Simulation summary

According to HISS, GdY3Lu4O12 (Pm, no. 6) (remark: another spin order may be lower) has a total magnetic moment per formula unit of 7.0 μB.
According to HSE06 hybrid DFT, CdMnSe2 (I41/amd, no. 141) has a magnetic moment per formula unit of 0.00 μB.
According to r2SCAN meta-GGA, Ce2BiN2 (I4/mmm, no. 139) has a total spin moment of 0.00 μB/formula unit.
According to vdW-DF-cx, CsGaTe2 (C2/c) has a total spin moment per formula unit of 0.00 μB.